Simulation summary

a Si3Ge(112) (P-4m2) [diamond structure (110)]/Ge(110) (Fd-3m) stack was studied in HSE06 (remark: not checked against measurements), where its hole barrier from Si3Ge into Ge equals -0.61 eV and its electron barrier from Ge into Si3Ge equals -0.48 eV.